Calculated properties

Crystal  Symmetry  System  Functional  Third-order force as a percentage of the second-order force for classical thermal displacements  Percent 4-phonon contribution to τ⁻¹ of heat-carrying phonons  Wigner coherence term as a percentage of total κL
Ba2Cu2HfS5  C2/m  calculated at 300 K  r2SCAN meta-GGA  22  15  9